DFT results

cubic PbS(100) on cubic Si(100) was studied in r2SCAN+rVV10, where its shortest interfacial contact distance equals 2.12 Å.
Pr5Co2B6 (R-3m) was studied in DFT (r2SCAN), where its E_f equals -0.39 eV atom⁻¹.